Calculated properties

Within r2SCAN meta-GGA, CoNb (space group Cmcm, orthorhombic) is found to have a 4d orbital population per Nb atom (occupied states) of 4.3, a barycentre of the filled part of the Nb 4d band referenced to the Fermi energy of -2.77 eV, a 3d orbital population per Co atom (occupied states) of 7.8 and a barycentre of the filled part of the Co 3d band referenced to the Fermi energy of -2.52 eV.